Computed values

[PBEsol+DMFT] Ni4Co3W in I4/mmm: γ_el = 74.968 mJ/(mol K²)
[PBEsol+DMFT] Sn2Ag2Ni in P-6m2: γ_el = 4.790 mJ/(mol K²)
[PBEsol+DMFT] RuInO3 in Pnma: γ_el = 60.90 mJ/(mol K²)
[PBEsol+DMFT] Mg5Ni in P4/mmm: γ_el = 6.918 mJ/(mol K²)
[PBEsol+DMFT] Ga2Pt4VZr in P-6m2, periodic 1/1 multilayer: γ_el = 9.304 mJ/(mol K²)
[PBEsol+DMFT] Mg3Sc2Ru in P4/mmm: γ_el = 6.624 mJ/(mol K²)
[PBEsol+DMFT] RuTa2Sc in Immm, (0 1 0) facet, 4.5 Å slab: γ_el = 12.816 mJ/(mol K²)
[PBEsol+DMFT] V2TiHfSe8 in C2/m, two-dimensional (2D) nanosheet, 2L: γ_el = 52.70 mJ/(mol K²)
[PBEsol+DMFT] Ru2PtAl3 in P4/mmm: γ_el = 5.550 mJ/(mol K²)
[PBEsol+DMFT] Pd2Ni in Immm, (110) surface, 10.8 Å film: γ_el = 28.416 mJ/(mol K²)
[PBEsol+DMFT] LaCuSe3 in R-3c: γ_el = 3.795 mJ/(mol K²)
[PBEsol+DMFT] TiTa2Sr3O9 in P-3m1: γ_el = 12.29 mJ/(mol K²)
[PBEsol+DMFT] VBaS3, film, in (110) orientation,, thickness ≈ 11 Å: γ_el = 23.360 mJ/(mol K²)
[PBEsol+DMFT] AgRhMg5 in P4/mmm: γ_el = 6.216 mJ/(mol K²)
[PBEsol+DMFT] Pd7V in I4/mmm: γ_el = 16.432 mJ/(mol K²)
[PBEsol+DMFT] Co2Si in P-62m: γ_el = 20.049 mJ/(mol K²)
[PBEsol+DMFT] NiPd2Te2 in Ibam, (0 1 0) facet, 5.6 Å slab: γ_el = 8.695 mJ/(mol K²)
[PBEsol+DMFT] A15 SnV3: γ_el = 20.896 mJ/(mol K²)
[PBEsol+DMFT] Mo2P in I4/mcm: γ_el = 5.784 mJ/(mol K²)
[PBEsol+DMFT] PbPdSe in Pca21: γ_el = 1.662 mJ/(mol K²)
[PBEsol+DMFT] NbHfSeTe3 in Pm: γ_el = 8.940 mJ/(mol K²)
[PBEsol+DMFT] Cu2Pd3Ni3Pt4 in I4/mmm: γ_el = 62.63 mJ/(mol K²)
[PBEsol+DMFT] CrP2, film, in (100) orientation,, thickness ≈ 7 Å: γ_el = 4.926 mJ/(mol K²)
[PBEsol+DMFT] RuMgO3 in P6322: γ_el = 25.265 mJ/(mol K²)